Calculated properties

CsCl-type LiMg by PBEsol → unit-cell volume 39.79 Å³, number of atoms in the cell 2
alpha-AlF3 (R-3c) by r2SCAN → unit-cell volume (hexagonal axes) 257.8 Å³, number of formula units Z 6, volume per atom 10.74 Å³
La<sub>2</sub>NBr<sub>3</sub> (No. 72) by r2SCAN → cell volume V (Z = 4) 665.8 Å³
SnKP (No. 186) by HSEsol → cell volume 172.0 Å³, number of formula units Z 2